| Compound | Symmetry | System | Functional | Remark | Result | lab value |
|---|---|---|---|---|---|---|
| Hf4CN3 | R-3m | - | PBEsol | - | density 13.70 g/cm^3; E_hull (compound itself excluded from the hull) 16 meV atom⁻¹; density of states at the Fermi energy 0.27 per eV per atom | - |
| Zr2SiGe3 | C2 | - | r2SCAN | - | density 6.702 g/cm^3; average nearest-neighbor distance 2.711 Å; cell parameter a 5.225 Å; cell parameter along the b axis 8.921 Å; c 5.250 Å; β (conventional cell) 119.8 deg | - |
| MoZr3N5 | P2_1/m, No. 11 | - | r2SCAN | - | density 6.90 g/cm^3; E_hull (compound itself excluded from the hull) 49 meV atom⁻¹; cohesive energy (E_coh) 6.67 eV/atom | - |
| PuNaF4 | P4/mmm, No. 123 | - | r2SCAN | - | density 6.60 g/cm^3 | - |
| K3CoF6 | C2/m | - | r2SCAN+U | - | density 2.96 g/cm^3 | K3CoF6 (phase not stated): density = 3.11 g/cm³ |
| CuPt-ordered In0.5Ga0.5P | R3m, No. 160 | - | r2SCAN+rVV10 | - | density 4.50 g/cm^3; E_hull (compound itself excluded from the hull) 41 meV atom⁻¹; cohesive energy (E_coh) 3.59 eV/atom | - |
| PtNb2Si2 | Immm, No. 71 | - | r2SCAN | - | density 9.497 g/cm^3; average nearest-neighbor distance 2.480 Å; cell parameter a 3.771 Å; cell parameter along the b axis 5.227 Å; c 7.756 Å; average distance from the Pt site to its 4 nearest neighbors 2.382 Å | - |
| TaV2In | F-43m | - | r2SCAN | - | density 9.79 g/cm^3; E_hull (compound itself excluded from the hull) 255 meV atom⁻¹; cohesive energy (E_coh) 4.79 eV/atom; density of states at the Fermi energy 0.21 per eV per atom | - |
| ordered Na0.25Li0.75Cl | Imm2, No. 44 | - | r2SCAN | - | density 1.794 g/cm^3; average nearest-neighbor distance 2.452 Å; cell parameter a 4.247 Å; cell parameter along the b axis 10.67 Å; c 7.583 Å; Li–neighbour distance averaged over the 5 closest atoms 2.536 Å | - |
| CoAl3O6 | R32 | - | r2SCAN+U | - | density 4.61 g/cm^3; E_hull (compound itself excluded from the hull) 20 meV atom⁻¹ | - |
| Sn2MgBaSe6 | Pnma, No. 62 | no spin | r2SCAN | - | density 5.26 g/cm^3; cohesive energy (E_coh) 3.55 eV/atom | - |
| amorphous Ga16Se84 (at.%) | - | - | r2SCAN+rVV10 | a learned potential made the glass | density 4.441 g/cm^3; modulus of elasticity in tension 16.631 GPa; CN_avg 2.452; average bond length d_avg 2.397 Å; formation energy per atom (E_form) -0.174 eV/atom | - |
| KNaZnCdSbAs | P3m1 | - | r2SCAN | - | density 4.391 g/cm^3; average nearest-neighbor distance 2.864 Å; cell parameter a 4.511 Å; c 9.367 Å; average distance from the As site to its 3 nearest neighbors 2.620 Å | - |
| CaPd4Al | I4/mmm | - | r2SCAN | - | density 8.44 g/cm^3; E_hull (compound itself excluded from the hull) 40 meV atom⁻¹; cohesive energy (E_coh) 4.41 eV/atom; density of states at the Fermi energy 0.41 per eV per atom | - |
| Pr2NaCl6 | P4_2/m, No. 84 | - | r2SCAN+U | - | density 3.85 g/cm^3 | - |
| Mn3CoRh2As3 | Amm2 | - | r2SCAN | - | density 8.35 g/cm^3; E_hull (compound itself excluded from the hull) 15 meV atom⁻¹; cohesive energy (E_coh) 4.21 eV/atom; density of states at the Fermi energy 0.57 per eV per atom | - |
| Be4CN | R-3m, No. 166 | - | r2SCAN | - | density 2.38 g/cm^3; E_hull (compound itself excluded from the hull) 265 meV atom⁻¹; cohesive energy (E_coh) 4.99 eV/atom | - |
| GaPt2Ca8 | C2/m, No. 12 | - | r2SCAN | elastically unstable | density 3.91 g/cm^3 | - |
| CuNi2Mo | Pmmn, No. 59 | - | r2SCAN | - | density 9.66 g/cm^3; E_hull (compound itself excluded from the hull) 11 meV atom⁻¹; cohesive energy (E_coh) 4.73 eV/atom; density of states at the Fermi energy 0.59 per eV per atom | - |
| amorphous Fe61Co27B12 (at.%) | - | - | r2SCAN | a learned potential made the glass | density 7.77 g/cm^3 | - |
| AlY15Ge16O56 | Cm, No. 8 | - | r2SCAN | - | density 5.87 g/cm^3; E_hull (compound itself excluded from the hull) 9 meV atom⁻¹; cohesive energy (E_coh) 6.08 eV/atom | - |
| amorphous Ge37Te39Se24 (at.%) | - | - | r2SCAN+rVV10 | a learned potential made the glass | density 5.022 g/cm^3; modulus of elasticity in tension 21.892 GPa; CN_avg 2.760; average bond length d_avg 2.561 Å; formation energy per atom (E_form) -0.038 eV/atom | - |
| Mo2CaO6 | Pnma, No. 62 | no spin | r2SCAN | - | density 4.94 g/cm^3; cohesive energy (E_coh) 5.82 eV/atom; density of states at the Fermi energy 0.373 per eV per atom | - |
| LaKTe2 | R-3m, No. 166 | - | r2SCAN+rVV10 | - | density 4.69 g/cm^3; E_hull (compound itself excluded from the hull) -90 meV atom⁻¹; cohesive energy (E_coh) 4.28 eV/atom | - |